Q: What does PBEsol against the same mixture relaxed again give for Ba3CS (space group P-1) (compare: mixture)?
A: The energy above the competing phase assemblage at the GGA-PBEsol level is 46 meV/atom.